First-principles data

crystal & symmetry & functional & result \\
\hline
tetragonal CuAu$_{4}$Al$_{3}$ & I4/mmm, tetragonal & r2SCAN & elastic modulus c$_{11}$ 195 GPa; elastic modulus c$_{12}$ 96.1 GPa; elastic modulus c$_{13}$ 142 GPa; elastic modulus c$_{33}$ 165 GPa; elastic modulus c$_{44}$ 57.9 GPa; elastic modulus c$_{66}$ 4.9 GPa \\
monoclinic FeTe$_{3}$O$_{7}$Cl & P2$_{1}$/c, monoclinic & r2SCAN+U+rVV10 & elastic modulus c$_{11}$ 47.1 GPa; elastic modulus c$_{12}$ 28.0 GPa; elastic modulus c$_{13}$ 24.9 GPa; elastic modulus c$_{22}$ 93.2 GPa; elastic modulus c$_{23}$ 26.6 GPa; elastic modulus c$_{33}$ 71.8 GPa \\
Y3Mg3CuZnGa & P-6 & r2SCAN & elastic modulus c$_{11}$ 100 GPa; elastic modulus c$_{12}$ 32.8 GPa; elastic modulus c$_{13}$ 52.6 GPa; elastic modulus c$_{33}$ 85.9 GPa; elastic modulus c$_{44}$ 56.3 GPa \\
orthorhombic FeNiRhIr & Pmm2, orthorhombic & r2SCAN & elastic modulus c$_{11}$ 386 GPa; elastic modulus c$_{12}$ 218 GPa; elastic modulus c$_{13}$ 111 GPa; elastic modulus c$_{22}$ 320 GPa; elastic modulus c$_{23}$ 207 GPa; elastic modulus c$_{33}$ 416 GPa \\